Simulation summary

Crystal & Symmetry & System & Functional & Remark & Result \\
\hline
rock-salt yttrium antimonide & No. 225 & hole carriers & r2SCAN+SOC & The undoped crystal's own electrons and holes change the coefficient by 10 μV/K or more up to 10²¹ per cm³ at 300 K, up to 10²¹ at 600 K and up to 10²¹ at 900 K, and the second set's often at heavier doping and lower temperature too. Those values, of which some even have their sign reversed, hang on the overlap, and on giving electrons and holes the same relaxation time. r2SCAN can close a real gap. HSE06 gives these bands no gap & S (600 K, doping 1e+18 cm⁻³) -16 uV/K; S (600 K, doping 1e+19 cm⁻³) -15 uV/K; S (600 K, doping 1e+20 cm⁻³) -14 uV/K; S (600 K, doping 1e+21 cm⁻³) 10 uV/K \\
Ta2GaGe & R3m & - & rev-vdW-DF2 & - & lowest zone-center optical phonon frequency (negative if imaginary) 41.43 cm⁻¹ \\